r²SCAN run on tetragonal Ta₂Bi₂BaO₉ [I4/mmm, No. 139], (Ba_Bi + Bi_Ba) defect complex, charge: 0 (remark: Another defect let the crystal relax to a form that is 12 meV per atom lower, so the crystal is unstable at 0 K) finished: energy to exchange two nearby atoms = -0.01 eV